Calculated properties

Compound & Space group & Method & Result \\
\hline
Ba3PdSi5 & P-62m & r²SCAN+rVV10 & conventional cell volume (Z = 1) 226.4 Å³; volume per atom 25.16 Å³ \\
Cu2GeSSe2 & Cmc21 & PET-MAD-S 1.6 (machine-learned potential) & conventional cell volume 490.4 Å³; number of atoms in the cell 24; volume per atom 20.43 Å³ \\
Ag3Po2 & Immm & r²SCAN & conventional cell volume (Z = 2) 254.0 Å³ \\
ScZnIn & P-62m & r²SCAN & conventional cell volume 177.1 Å³; number of atoms in the cell 9 \\
Ga$_{2}$S$_{2}$Te & I4$_{1}$md, #109 & WC & conventional cell volume (Z = 4) 508.1 Å³ \\
Ca2Pd2Mg & Immm & r²SCAN & conventional cell volume (10 atoms) 226.4 Å³ \\
B2 AlNi & - & PBE+rVV10L & conventional cell volume (Z = 1) 24.02 Å³; volume per atom 12.01 Å³ \\
CoNi3Cu2Sn2 & Pm & PBEsol & conventional cell volume (8 atoms) 102.1 Å³ \\
ordered Ge$_{0.75}$Si$_{0.25}$O$_{2}$ & Cmmm, #65 & PBEsol & conventional cell volume 216.4 Å³; number of atoms in the cell 24 \\
C$_{4}$H$_{3}$RuO$_{4}$P & Cc, #9 & HSE06+D3 & conventional cell volume 772.6 Å³; number of atoms in the cell 52; volume per atom 14.86 Å³ \\
La2GdAcO6 & Pm & r²SCAN & conventional cell volume 163.8 Å³; number of formula units Z 1; volume per atom 16.38 Å³ \\
CsHf6Si10Te2 & P-4m2 & r²SCAN+rVV10 & conventional cell volume 363.1 Å³; number of atoms in the cell 19 \\